Computed values

* ZnNiPCl (space group I-4m2): PBE cell volume V 273.0 Å³, number of formula units Z 4
* cubic SnGe (space group F4̄3m, cubic): PBE cell volume V 239.0 Å³, number of atoms in the cell 8
* rhombohedral Al₂AsSb (space group R3m, rhombohedral): LDA cell volume V (hexagonal axes, 24 atoms) 613.2 Å³
* PbHfO3 (space group R3c): r2SCAN cell volume V (hexagonal axes) 426.3 Å³, number of atoms in the cell 30, volume per atom 14.21 Å³
* triclinic Cu₂FeTi₃(PO₄)₆ (space group P1, triclinic): r²SCAN+U cell volume V (Z = 1) 443.9 Å³
* Ta2O2(Se2O5)(SeO3)2 (space group Pc): r2SCAN cell volume V (Z = 2) 544.2 Å³
* orthorhombic Mo₆C₂AsP (space group Amm2, orthorhombic): r²SCAN+D3(BJ)-ATM cell volume V 261.9 Å³, number of formula units Z 2
* triclinic SrCaZr₈(PO₄)₁₂ (space group P1̄, triclinic): r2SCAN cell volume V (70 atoms) 1030 Å³
* Ta (space group Pm-3n): PBEsol cell volume V (8 atoms) 145.1 Å³
* Ca2LaGeN (space group P4/mmm): r2SCAN cell volume V 115.6 Å³, number of atoms in the cell 5, volume per atom 23.12 Å³
* rhombohedral S₆O₁₈ (space group R3̄, rhombohedral): r²SCAN+D4 cell volume V (hexagonal axes) 1020 Å³, number of formula units Z 3
* chalcopyrite magnesium silicon nitride: r²SCAN+D3(BJ) cell volume V (16 atoms) 166.8 Å³, volume per atom 10.42 Å³